Calculated properties

* CsK2InBr6 (R3): r2SCAN+rVV10 distance to the convex hull 69 meV atom⁻¹, energy of cohesion 3.00 eV per atom, density 3.45 g/cm^3
* CoSnF6 (R-3, rhombohedral), at T = 300 K: r2SCAN+U κph ∥ a 4.8 W m⁻¹ K⁻¹, b-axis lattice thermal conductivity 4.8 W m⁻¹ K⁻¹, lattice thermal conductivity κl in the c direction 6.9 W m⁻¹ K⁻¹
* Y2MnPdC (P4/mmm, tetragonal): r2SCAN meta-GGA Mn–C nearest-neighbor distance 1.93 angstrom, Y–C nearest-neighbor distance 2.46 angstrom, Y–Pd nearest-neighbor distance 3.13 angstrom
* IrVSe4 (Cm, monoclinic): r2SCAN+rVV10 ⟨q_Bader⟩(Ir) 0.13 e, ⟨q_Bader⟩(V) 1.42 e, ⟨q_Bader⟩(Se) -0.39 e
* Ag3O (P-31m, trigonal): r2SCAN meta-GGA ∂Pa/∂T at constant strain at 300 K 5.2 MPa/K, ∂Pb/∂T at constant strain at 300 K 5.2 MPa/K, thermal pressure slope ∂Pth/∂T along c at 300 K 5.1 MPa/K
* P6222 TaGe2(10-11) on Pm-3m ZrRu(110): r2SCAN+rVV10 interfacial work of separation 3.43 J m⁻², shortest interatomic distance across the interface 2.47 angstrom, contact potential difference V_CPD 0.309 eV
* Nb7Mo (P4/mmm, tetragonal), neutral Nb monovacancy (V_{Nb}) (site 2 of 4), 32-atom simulation cell, Nb-rich chemical potentials: r2SCAN+SOC (remark: doubtful: it includes the strain energy of another functional's geometry) energy of formation 3.0 eV
* Ag2CdSiS3Te (Pm, monoclinic): HSE06 hybrid DFT total-energy difference E − E(ordered Cm) 0.191 meV atom⁻¹